Computed values

Within PBEsol+DMFT, Co$_3$Cu$_2$Ni [C2/m] is found to have a Sommerfeld coefficient γ of 105.90 mJ/(mol K²).
VH$_4$ [Cccm] was studied in PBEsol+DMFT, where its Sommerfeld coefficient γ equals 7.480 mJ/(mol K²).
PdAuAgSn$_2$ [P3m1] was studied in PBEsol+DMFT, where its Sommerfeld coefficient γ equals 4.000 mJ/(mol K²).
Within PBEsol+DMFT, RuNi$_2$AlC [P4/mmm] is found to have a Sommerfeld coefficient γ of 6.420 mJ/(mol K²).
Within PBEsol+DMFT, Zr$_3$VO [Cmcm] is found to have a Sommerfeld coefficient γ of 30.260 mJ/(mol K²).
a Ni$_3$In(10$\bar{1}$0) slab [P6$_3$/mmc] (d$_{slab}$ = 13.7 Å) was studied in PBEsol+DMFT, where its Sommerfeld coefficient γ equals 32.580 mJ/(mol K²).
NbV2Se4Te2 [P3m1] was studied in PBEsol+DMFT, where its Sommerfeld coefficient γ equals 45.000 mJ/(mol K²).
Mn$_4$BC [I422] was studied in PBEsol+DMFT, where its Sommerfeld coefficient γ equals 25.578 mJ/(mol K²).
Within PBEsol+DMFT, CoPt$_6$In [P4/mmm] (+1% biaxial strain parallel to (001), zero out-of-plane strain) (remark: not the ground state) is found to have a Sommerfeld coefficient γ of 79.296 mJ/(mol K²).
Within PBEsol+DMFT, NbS2 [P63mc] is found to have a Sommerfeld coefficient γ of 5.346 mJ/(mol K²). In the lab, NbS2 (2H, P63/mmc) shows a Sommerfeld coefficient of 18 mJ/(mol K²) (approximate value).
Within PBEsol+DMFT, Ti$_2$Rh$_6$B [Fm$\bar{3}$m] is found to have a Sommerfeld coefficient γ of 15.075 mJ/(mol K²).
V$_3$IrGaTe$_8$ [R3m] was studied in PBEsol+DMFT, where its Sommerfeld coefficient γ equals 96.28 mJ/(mol K²).